compound & symmetry & case & observed & theory & remark & result \\
\hline
monoclinic ordered Ba0.75Sr0.25La2F8 & Cm & no spin & - & PBE0 & - & crystal density 5.26 g cm⁻³ \\
orthorhombic TlCu2TaS4 & Ama2 & - & - & r²SCAN & - & crystal density 5.65 g cm⁻³ \\
rhombohedral Ti4Mn6AlGe & R-3m & - & - & r²SCAN & - & crystal density 5.93 g cm⁻³; E_coh per atom 4.04 eV atom⁻¹; DOS(EF) 0.68 per eV per atom \\
tetragonal LaMgSi & I4/mmm & - & - & r2SCAN+rVV10 & - & crystal density 4.29 g cm⁻³; energy relative to competing phases 27 meV atom⁻¹; E_coh per atom 4.20 eV atom⁻¹; DOS(EF) 0.42 per eV per atom \\
hexagonal Nb4TiC3 & P63/mmc & - & - & r²SCAN & - & crystal density 7.112 g cm⁻³; mean nearest-neighbor separation 2.302 Å; cell length a 3.131 Å; c 25.05 Å; mean distance between the titanium site and the 12 closest atoms 3.076 Å \\
a-Co70B23C7 & - & - & - & r²SCAN & a learned potential made the glass & volumetric mass density 8.08 g cm⁻³ \\
orthorhombic Cs2Mn3S4 & Ibam & - & density = 3.83 g/cm³ (orthorhombic, single crystal, pycnometry) & r2SCAN+U & - & crystal density 3.76 g cm⁻³; energy relative to competing phases -70 meV atom⁻¹ \\
h-BN & P63/mmc & - & density = 2.29 g/cm³ (hexagonal), cohesive energy = 6.6 eV per atom (hexagonal) & r2SCAN+rVV10 & - & crystal density 2.33 g cm⁻³; E_coh per atom 6.96 eV atom⁻¹ \\
tetragonal Mo5OsGaSi & P4mm & - & - & PBEsol & - & crystal density 10.89 g cm⁻³; energy relative to competing phases 210 meV atom⁻¹; DOS(EF) 0.72 per eV per atom \\
non-crystalline Se54S34Ge12 & - & - & - & r2SCAN+rVV10 & a learned potential made the glass & mass per unit volume 3.528 g cm⁻³; elastic modulus (E) 11.184 GPa; ⟨CN⟩ 2.240; avg. bond length 2.282 Å; energy of formation ΔEf -0.024 eV atom⁻¹ \\
orthorhombic Ti3Ru3AsP2 & Pnma & - & - & r2SCAN+rVV10 & - & crystal density 7.68 g cm⁻³; energy relative to competing phases 13 meV atom⁻¹; E_coh per atom 6.01 eV atom⁻¹; DOS(EF) 0.72 per eV per atom \\
Ce2WC2 & P42/mnm & - & - & r²SCAN & - & crystal density 9.65 g cm⁻³; energy relative to competing phases -36 meV atom⁻¹; E_coh per atom 6.57 eV atom⁻¹; DOS(EF) 1.00 per eV per atom \\
non-crystalline Al2O3-GeO2-ZrO2 (32 mol% GeO2 and 8 mol% ZrO2, balance Al2O3) & - & - & - & r2SCAN+rVV10 & a learned potential made the glass & mass per unit volume 3.684 g cm⁻³; elastic modulus (E) 130.799 GPa; average cation coordination number 4.696; avg. bond length 1.830 Å; energy of formation ΔEf -2.898 eV atom⁻¹ \\
monoclinic ordered CuInSe0.5S1.5 & C2 & - & - & r²SCAN & - & crystal density 5.02 g cm⁻³; energy relative to competing phases 3 meV atom⁻¹; E_coh per atom 3.61 eV atom⁻¹ \\
hexagonal V5MoN6 & P-62m & - & - & r²SCAN & - & crystal density 6.87 g cm⁻³; energy relative to competing phases -11 meV atom⁻¹; E_coh per atom 6.04 eV atom⁻¹; DOS(EF) 0.18 per eV per atom \\
LiBaSb & P63/mmc & - & - & r2SCAN+rVV10 & - & crystal density 4.66 g cm⁻³; energy relative to competing phases -69 meV atom⁻¹; E_coh per atom 3.36 eV atom⁻¹ \\
rhombohedral Ca5Sm2Ir & R-3m & - & - & r²SCAN & - & crystal density 3.71 g cm⁻³; DOS(EF) 1.029 per eV per atom \\
non-crystalline Si0.55Al0.45OxNy (N/(N+O) = 0.31) & - & - & - & r2SCAN+rVV10 & a learned potential made the glass & volumetric mass density 2.92 g cm⁻³ \\
tetragonal ScTiTaOs4Al & P4/mmm & - & - & PBEsol & - & crystal density 14.82 g cm⁻³; energy relative to competing phases 31 meV atom⁻¹; DOS(EF) 0.45 per eV per atom \\
non-crystalline Se44.9Ge32S23.1 & - & - & - & a learned potential & - & density (d) 3.437 g cm⁻³; number density (ρN) 31.318 atoms/nm³; ⟨r⟩ 2.647 \\
orthorhombic PtGeS & Pca21 & - & - & r²SCAN & - & crystal density 9.70 g cm⁻³; energy relative to competing phases -213 meV atom⁻¹; E_coh per atom 4.85 eV atom⁻¹ \\
BaTaCu2As3 & P2221 & - & - & r²SCAN & - & crystal density 7.09 g cm⁻³; E_coh per atom 4.37 eV atom⁻¹; DOS(EF) 0.042 per eV per atom \\
a-Fe77P16C7 & - & - & - & r²SCAN & a learned potential made the glass & volumetric mass density 7.11 g cm⁻³ \\
rhombohedral Sn2P2Se6 & R-3 & - & Sn2P2Se6 (phase not stated): density = 5.08 g/cm³ (monoclinic) & r2SCAN+rVV10 & - & crystal density 4.70 g cm⁻³; energy relative to competing phases 45 meV atom⁻¹; E_coh per atom 3.27 eV atom⁻¹ \\
non-crystalline Si0.85Y0.09Al0.06OxNy (N/(N+O) = 0.37) & - & - & - & r2SCAN+rVV10 & a learned potential made the glass & volumetric mass density 2.89 g cm⁻³ \\
AgHg2InTe4 & I-42m & - & - & r2SCAN+rVV10 & - & crystal density 6.91 g cm⁻³; energy relative to competing phases 1 meV atom⁻¹; E_coh per atom 2.41 eV atom⁻¹ \\
trigonal HfC3 & P-3 & - & - & r²SCAN & - & crystal density 8.78 g cm⁻³; energy relative to competing phases 204 meV atom⁻¹; E_coh per atom 7.66 eV atom⁻¹; DOS(EF) 0.18 per eV per atom \\
tetragonal AlAgCu2 & P4mm & - & - & PBEsol & - & crystal density 8.075 g cm⁻³; mean nearest-neighbor separation 2.537 Å; cell length a 2.982 Å; c 6.059 Å; mean distance between the aluminum site and the 12 closest atoms 2.717 Å \\
orthorhombic CaTe3 & Cmcm & - & - & r2SCAN+rVV10 & - & crystal density 5.61 g cm⁻³; E_coh per atom 3.23 eV atom⁻¹; DOS(EF) 0.667 per eV per atom \\
Mo3O3N & P63/m & - & - & r²SCAN & - & crystal density 6.87 g cm⁻³; energy relative to competing phases 152 meV atom⁻¹; E_coh per atom 5.68 eV atom⁻¹; DOS(EF) 0.49 per eV per atom \\
non-crystalline Se48Sb35Ge17 & - & - & - & r2SCAN+rVV10 & a learned potential made the glass & volumetric mass density 5.13 g cm⁻³ \\
epsilon-Fe2N-type W2C & - & - & W2C (phase not stated): density = 17.15 g/cm³ (given as specific gravity) & PBEsol & - & crystal density 17.05 g cm⁻³; energy relative to competing phases 83 meV atom⁻¹; DOS(EF) 0.56 per eV per atom \\